DFT results

NaHPO3F (Cc) was studied in r2SCAN+rVV10, where its cell volume V equals 351.7 Å³ and its number of atoms in the cell equals 28.
Lu2Si4TaNbO16 (P-4m2) was studied in MACE-MPA-0 (machine-learned potential), where its volume of the unit cell equals 266.9 Å³ and its number of formula units Z equals 1.
Within DFT-PBEsol, ScAgS2 (P3m1) is found to have a cell volume V of 80.21 Å³, a number of atoms in the cell of 4 and a volume per atom of 20.05 Å³.
Within DFT (r2SCAN), Ga3InAs2P2 (Pmm2) is found to have a unit cell volume of 182.0 Å³ and a number of atoms in the cell of 8.
Within WC, VTlF8 (Amm2) is found to have a unit cell volume (20 atoms) of 274.1 Å³.
Within DFT (r2SCAN), BaN6 (Fddd) is found to have a unit cell volume of 964.9 Å³ and a number of atoms in the cell of 56.
C6H9NO4S (P21/c) was studied in rVV10, where its conventional cell volume (Z = 4) equals 809.9 Å³.
PtSnS4 (Imma) was studied in DFT-PBEsol, where its unit cell volume (24 atoms) equals 525.1 Å³.
Within DFT (LDA), ZnTe (P6422) is found to have a unit cell volume (6 atoms) of 144.2 Å³ and a volume per atom of 24.03 Å³.
Within DFT-PBEsol, PtFe2Ta (I-4m2) is found to have a cell volume of 107.9 Å³, a number of formula units Z of 2 and a volume per atom of 13.48 Å³.
Rh3GeBi (P-6m2) was studied in r2SCAN+rVV10, where its volume of the unit cell equals 84.65 Å³ and its number of atoms in the cell equals 5.
Within DFT-PBE, Cd2SnO4 (Pbam) is found to have a unit cell volume (14 atoms) of 186.3 Å³.
Al4InNAs4 (R3m) was studied in DFT (LDA), where its conventional cell volume (hexagonal axes) equals 623.6 Å³, its number of formula units Z equals 3 and its volume per atom equals 20.79 Å³.
Ba3Sr3SnGeO2 (R-3m) was studied in MACE-MPA-0 (machine-learned potential), where its conventional cell volume (hexagonal axes) equals 885.9 Å³, its number of formula units Z equals 3 and its volume per atom equals 29.53 Å³.
Within rigid-ion Morse (force field), SnMgO3 (Cmcm) is found to have a unit-cell volume (20 atoms) of 219.8 Å³ and a volume per atom of 10.99 Å³.
Ba3As2P (P-62m) was studied in DFT (r2SCAN), where its unit cell volume equals 424.0 Å³, its number of formula units Z equals 2 and its volume per atom equals 35.33 Å³.
Sn5Cs2Si3B16N16F24 (P1) was studied in hybrid DFT (HSE06), where its cell volume equals 1065 Å³ and its number of formula units Z equals 1.
Ta3Ca2NaO10 (P4/mmm) was studied in DFT-PBE, where its volume of the unit cell equals 231.9 Å³ and its number of atoms in the cell equals 16.
Within SevenNet-l3i5 (machine-learned potential), PdCo3Si8 (Cmmm) is found to have a unit cell volume of 324.4 Å³ and a number of atoms in the cell of 24.
Within MACE-MPA-0 (machine-learned potential), CsCl-type AuTi is found to have a unit cell volume (2 atoms) of 34.97 Å³.
ZnAg2SiSe3S (Cm) was studied in hybrid DFT (HSE06), where its cell volume V (16 atoms) equals 376.6 Å³.
2H-WSSe (P63mc) was studied in PET-OMat-S+D3(BJ) (machine-learned potential), where its cell volume V equals 112.3 Å³ and its number of atoms in the cell equals 6.
Lu3As2Te (P63/mmc) was studied in r2SCAN+rVV10, where its cell volume V (12 atoms) equals 287.6 Å³.
Within PBE+D3(BJ), PtAs2 (Pa-3) is found to have a cell volume of 215.1 Å³ and a number of formula units Z of 4.
Pt9Mn2Sc (P4/mmm) was studied in DFT (r2SCAN), where its volume of the unit cell (Z = 1) equals 182.6 Å³.
Pt4Ni5Fe4 (I4/m) was studied in DFT (r2SCAN), where its conventional cell volume equals 329.9 Å³ and its number of atoms in the cell equals 26.
Within PBE+D3, GaP (R-3m) is found to have a volume of the unit cell (hexagonal axes, 12 atoms) of 252.4 Å³ and a volume per atom of 21.03 Å³.
Within r2SCAN+rVV10, LiLaBiSb (I4/mmm) is found to have a volume of the conventional unit cell of 438.4 Å³, a number of atoms in the cell of 16 and a volume per atom of 27.40 Å³.
In3GaN4 (P3m1) was studied in GFN1-xTB (tight binding), where its unit cell volume equals 129.1 Å³, its number of formula units Z equals 1 and its volume per atom equals 16.13 Å³.
Within DFT (r2SCAN), InPd2Sc3 (P4/mmm) is found to have a volume of the unit cell (Z = 1) of 116.6 Å³.
Within PET-OMAD-S (machine-learned potential), SrCu6As2 (P4/mmm) is found to have a conventional cell volume of 139.8 Å³ and a number of formula units Z of 1.
Zn2SiO4 (I-42m) was studied in PET-OMat-S+D3(BJ) (machine-learned potential), where its unit cell volume equals 175.4 Å³ and its number of atoms in the cell equals 14.